First-principles data

| formula | functional | result |
|---|---|---|
| orthorhombic ScSi(001) on tetragonal TeO2(100) | r2SCAN+rVV10 | shortest distance across the interface 1.95 Å; interface dipole 0.134 eV |
| tetragonal LaCuOS(001) on orthorhombic SrBi2Ta2O9(100) | r2SCAN+rVV10 | shortest distance across the interface 1.95 Å |
| SiO2(100) [P41212] on orthorhombic PbZrO3(100) | r2SCAN+rVV10 | shortest distance across the interface 1.59 Å |
| tetragonal TaNi2(001) on cubic PbSe(100) | r2SCAN+rVV10 | shortest distance across the interface 2.37 Å |